Ho3SnSe2 (holmium tin selenide) (space group Immm, orthorhombic), (010) surface; r2SCAN+rVV10; work function 3.13 eV